{"formula": "Ru₂LaB₂", "sg": "I4/mmm, tetragonal", "xc": "r²SCAN", "mean imaginary part of the interband dielectric function from 800 to 2500 nm": 9.0}
{"formula": "tetragonal thorium diarsenide", "xc": "r²SCAN", "mean imaginary part of the interband dielectric function from 800 to 2500 nm": 20}
{"formula": "Ga₅Ir₂", "sg": "C2/c, monoclinic", "xc": "r²SCAN", "mean imaginary part of the interband dielectric function from 800 to 2500 nm": 18}
{"formula": "Sn₂NiBa", "sg": "R3̄m, rhombohedral", "xc": "r²SCAN", "mean imaginary part of the interband dielectric function from 800 to 2500 nm": 17}
{"formula": "Pd₂La₅Ge₅", "sg": "C2/m, monoclinic", "xc": "r²SCAN", "mean imaginary part of the interband dielectric function from 800 to 2500 nm": 32}
{"formula": "Ir₂Nb₂Mg", "sg": "P4/mbm, tetragonal", "xc": "r²SCAN", "mean imaginary part of the interband dielectric function from 800 to 2500 nm": 37}
{"formula": "LaNiC", "sg": "P-1", "xc": "r²SCAN", "mean imaginary part of the interband dielectric function from 800 to 2500 nm": 13}
{"formula": "Hf2Pt2Sn", "sg": "P4/mbm", "xc": "r²SCAN", "mean imaginary part of the interband dielectric function from 800 to 2500 nm": 32}